lithium hexafluorozirconate (Li2ZrF6) [No. 162] | r²SCAN+rVV10, quasi-harmonic to first order, at constant pressure | heat capacity at constant pressure at 300 K (r2SCAN) 189.9 J/(mol K)